r2SCAN+U+rVV10 gives TlWBr6 [C2/c] a volume of 31.6 Å³/atom.
r2SCAN+rVV10 gives calcium monophosphide [P6̄2m, #189] a density of 2.47 g/cm³, an energy above competing phases of -29 meV/atom and a cohesive energy of 4.17 eV/atom.
r²SCAN predicts that Zn₆S₃TeSe₂ [C2, #5] has a hole mass (harmonic mean over directions) of 0.334 m_e, a highest zone-centre vibration of the computed cell of 299.4 cm⁻¹ and an energy of mixing from Zn2STe and Zn2SSe in the P-4m2 structure of 4.007 meV/atom.
PBEsol predicts that wurtzite-stannite copper cadmium germanium sulfide (uniaxial strain ε = -0.8% along [001]) has a mean electron mass of 0.10 m_e.